Within PET-OMat-S (machine-learned potential), Pb2Si2CGe3 (space group Amm2, orthorhombic) is found to have a volume of the unit cell (Z = 2) of 381.7 Å³. Ti2ZnB2 (space group Cmmm) was studied in r2SCAN, where its volume of the unit cell (10 atoms) equals 111.3 Å³ and its volume per atom equals 11.13 Å³. HgSnN2 (space group I-42d, tetragonal) was studied in PET-OMat-S (machine-learned potential), where its volume of the unit cell equals 266.6 Å³ and its number of formula units Z equals 4. Rb2NaCoH6 (space group P-3m1, trigonal) was studied in BEEF-vdW, where its volume of the unit cell (10 atoms) equals 172.1 Å³. Within PET-OMat-S (machine-learned potential), CdZn3SSe3 (space group Cm) is found to have a volume of the unit cell of 386.5 Å³ and a number of atoms in the cell of 16. HfTiNbVO8 (space group Cm) was studied in r2SCAN, where its volume of the unit cell (Z = 2) equals 299.6 Å³. AlW4 (space group I4/m, tetragonal) was studied in PBEsol, where its volume of the unit cell equals 154.6 Å³ and its number of formula units Z equals 2. Within SCAN+rVV10, TaNiSi4 (space group R-3m, rhombohedral) is found to have a volume of the unit cell (hexagonal axes) of 261.3 Å³, a number of atoms in the cell of 18 and a volume per atom of 14.52 Å³. Within PET-OMAD-S (machine-learned potential), BeCd2STe2 (space group Cm, monoclinic) is found to have a volume of the unit cell (Z = 2) of 316.8 Å³. La5Ru2Ga (space group I4/mcm, tetragonal) was studied in r2SCAN, where its volume of the unit cell equals 886.1 Å³ and its number of formula units Z equals 4. Within PBEsol, GaB4NP4 (space group R3m) is found to have a volume of the unit cell (hexagonal axes, 30 atoms) of 349.1 Å³. Ca4SeS2Te (space group Pmmm, orthorhombic) was studied in r2SCAN, where its volume of the unit cell equals 210.4 Å³ and its number of atoms in the cell equals 8. Mg2BiS (space group R-3m, rhombohedral) was studied in r2SCAN, where its volume of the unit cell (hexagonal axes) equals 266.2 Å³ and its number of formula units Z equals 3. Within r2SCAN, NaCaYCdF8 (space group I-4m2, tetragonal) is found to have a volume of the unit cell (24 atoms) of 315.6 Å³. Within r2SCAN, TaCr2Pt8 (space group Immm, orthorhombic) is found to have a volume of the unit cell of 348.5 Å³ and a number of atoms in the cell of 22. KHTeOF4 (space group P21) was studied in r2SCAN+rVV10, where its volume of the unit cell (16 atoms) equals 236.6 Å³. Ca3GeO (space group Imma, orthorhombic) was studied in HSE06, where its volume of the unit cell (20 atoms) equals 420.3 Å³. Within PET-OMat-S (machine-learned potential), CoCrSb (space group Pnma) (remark: doubtful: it relaxed to a cell whose proportions differ from the given one's by over 8%) is found to have a volume of the unit cell of 186.0 Å³, a number of formula units Z of 4 and a volume per atom of 15.50 Å³. Within r2SCAN, Li5AsF2 (space group P4/nmm, tetragonal) is found to have a volume of the unit cell of 183.2 Å³ and a number of atoms in the cell of 16. Within MACE-MPA-0 (machine-learned potential), Sn5ZnO6 (space group Cm, monoclinic) is found to have a volume of the unit cell (24 atoms) of 467.9 Å³. NiAg2 (space group Immm) was studied in PET-OMat-S (machine-learned potential), where its volume of the unit cell (Z = 2) equals 91.94 Å³. SrI2-type CaCl2 was studied in r2SCAN, where its volume of the unit cell equals 601.2 Å³ and its number of atoms in the cell equals 24. TiSiC2 (space group P63mc) was studied in r2SCAN, where its volume of the unit cell (8 atoms) equals 93.56 Å³. Li2ReO3 (space group C2/c, monoclinic) was studied in r2SCAN, where its volume of the unit cell equals 200.6 Å³ and its number of formula units Z equals 4.